DFT results

HSE06 predicts that tetragonal Br5Cl2Cs3Pu2 (I4/mmm) has a theoretical VBM–CBM gap of 0.86 eV.